First-principles data

[r2SCAN+rVV10] film of Ag(111) on Ti-ended Ti3AlC2(0001): work of separation W_sep = 3.23 J m⁻², W_adh (upper limit 2 × metal surface energy) = 2.48 J m⁻², angle of contact = 0 °, equilibrium interface separation deq = 2.44 Å
[r2SCAN+rVV10] Ca2Pt3O8(0001) [R-3m]/SnS2(0001) [P-3m1] interface: work of separation W_sep = 0.450 J m⁻², closest atomic contact across the interface = 3.11 Å, dipole-induced potential shift at the interface = -1.62 eV
[r2SCAN+rVV10] Bi2Al4O9(001) [Pbam]/Sb2S3(101) [Pnma] interface, fit 2: work of separation W_sep = 0.189 J m⁻², closest atomic contact across the interface = 3.05 Å, dipole-induced potential shift at the interface = 0.0227 eV
[r2SCAN+rVV10] ZnGa2O4(110) [Fd-3m]/SiC(110) [F-43m] interface: work of separation W_sep = 2.36 J m⁻², closest atomic contact across the interface = 1.65 Å, dipole-induced potential shift at the interface = 0.198 eV
[r2SCAN+rVV10] R-3m KBiS2(10-11) on P-3m1 HfS2(0001): work of separation W_sep = 0.19 J m⁻², closest atomic contact across the interface = 3.12 Å, dipole-induced potential shift at the interface = -0.60 eV
[r2SCAN+rVV10] Li(110) [Im-3m]/YbPd(110) [Pm-3m] interface, fit 2: work of separation W_sep = 1.50 J m⁻², closest atomic contact across the interface = 2.61 Å, ΔΦ (film relative to the substrate) = 0.108 eV
[r2SCAN+rVV10] BeSe(100) [F-43m]/SrO(100) [Fm-3m] interface: work of separation W_sep = 1.74 J m⁻², closest atomic contact across the interface = 1.53 Å, dipole-induced potential shift at the interface = 3.28 eV
[r2SCAN+rVV10] film of Cd(0001) on NiSi2(111): work of separation W_sep = 1.27 J m⁻², W_adh (upper limit 2 × metal surface energy) = 0.92 J m⁻², angle of contact = 0 °, equilibrium interface separation deq = 2.54 Å
[r2SCAN+rVV10] Ti2AlC(0001) [P63/mmc]/AlNbO4(001) [C2/m] interface (remark: this method failed a lab check: work of separation): work of separation W_sep = 2.28 J m⁻²
[r2SCAN+rVV10] TaTe4(100) [P4/mcc]/TaN(100) [Fm-3m] interface: work of separation W_sep = 0.990 J m⁻², closest atomic contact across the interface = 2.90 Å, ΔΦ (film relative to the substrate) = 1.70 eV
[r2SCAN+rVV10] P21/c La2SiO5(10-1) on P-3m1 Nd2O2Se(01-11): work of separation W_sep = 0.92 J m⁻², closest atomic contact across the interface = 2.39 Å, dipole-induced potential shift at the interface = -0.28 eV
[r2SCAN+rVV10] MgSiN2(010) [Pna21]/InGaN2(010) [Pmc21] [wurtzite (10-10)] interface: work of separation W_sep = 1.98 J m⁻², closest atomic contact across the interface = 1.82 Å, dipole-induced potential shift at the interface = -0.249 eV
[r2SCAN+rVV10] Ba2ZrS4(110) [I4/mmm]/La2Hf2O7(110) [Fd-3m] interface: work of separation W_sep = 0.67 J m⁻², closest atomic contact across the interface = 1.99 Å, dipole-induced potential shift at the interface = 1.43 eV
[r2SCAN+rVV10] C2/c Cu6Sn5(100) on Fm-3m Cu(100), fit 3: work of separation W_sep = 2.48 J m⁻², closest atomic contact across the interface = 2.40 Å, ΔΦ (film relative to the substrate) = -0.141 eV
[r2SCAN+rVV10] I41/amd ZrSiO4(100) on R-3m BaNiF6(11-20): work of separation W_sep = 0.446 J m⁻², closest atomic contact across the interface = 2.22 Å, dipole-induced potential shift at the interface = 0.0864 eV
[r2SCAN+rVV10] CuGaTe2(110) [I-42d]/ZrOS(110) [P213] interface: work of separation W_sep = 0.972 J m⁻², closest atomic contact across the interface = 2.24 Å, dipole-induced potential shift at the interface = 0.111 eV
[r2SCAN+rVV10] Cr5B3(001) [I4/mcm]/WO3(001) [P4/nmm] interface (remark: this method failed a lab check: work of separation): work of separation W_sep = 3.18 J m⁻²
[r2SCAN+rVV10] film of Ir(111) on Ta2O5(100) (remark: this method failed a lab check: a work of adhesion's change between two substrates): work of separation W_sep = 1.06 J m⁻², W_adh (upper limit 2 × metal surface energy) = 1.06 J m⁻², angle of contact = 129 °
[r2SCAN+rVV10] K2S3(010) [Cmc21]/MnS(100) [Fm-3m] interface: work of separation W_sep = 0.601 J m⁻², closest atomic contact across the interface = 2.68 Å, dipole-induced potential shift at the interface = -2.47 eV
[r2SCAN+rVV10] Fd-3m Ge(110) on P-4m2 AlInAs2(112) [zincblende (110)], fit 2: ideal work of separation = 1.88 J m⁻², minimum atom–atom separation across the interface = 2.47 Å, dipole-induced energy shift at the interface = 0.22 eV
[r2SCAN+rVV10] Ni2Si(001) [Pnma]/YB6(110) [Pm-3m] interface: work of separation W_sep = 3.19 J m⁻², closest atomic contact across the interface = 1.99 Å, ΔΦ (film relative to the substrate) = -0.96 eV
[r2SCAN+rVV10] BN(110) [F-43m]/CdCN2(01-12) [R-3m] interface: work of separation W_sep = 1.51 J m⁻², closest atomic contact across the interface = 1.63 Å, dipole-induced potential shift at the interface = 2.63 eV
[r2SCAN+rVV10] P42/mnm MgF2(100) on R-3c ZnCO3(10-14): work of separation W_sep = 0.61 J m⁻², closest atomic contact across the interface = 2.04 Å, dipole-induced potential shift at the interface = 0.55 eV
[r2SCAN+rVV10] Cmcm BaCu4S3(011) on Pm-3m BaSnO3(110): work of separation W_sep = 1.29 J m⁻², closest atomic contact across the interface = 1.83 Å, dipole-induced potential shift at the interface = 0.136 eV